Q: What does r2SCAN with HSE06's shift give for glassy Si–Zr–O–N (34.3 at.% Si, 5.6 at.% Zr, 20.4 at.% O and 39.6 at.% N) (remark: a learned potential made the glass)?
A: The theoretical Tauc-plot optical bandgap is 3.670 eV and the RI at 633 nm is 1.987.

Task: estimate the r2SCAN+rVV10 result for layered double perovskite Cs4Bi2CdCl12.
Answer: conduction-band effective mass 0.61 m0